Simulation summary

Compound	Functional	Remark	p-type Schottky barrier height [eV]
a-ZrO<sub>2</sub>/crystalline TiYC<sub>2</sub> interface	r²SCAN with HSE06 band edges	a learned potential made the glass; doubtful	4.378